Simulation summary

We ran r2SCAN on orthorhombic Sr5O4Te (#63) and found that its net magnetic moment is 0.00 μB per formula unit.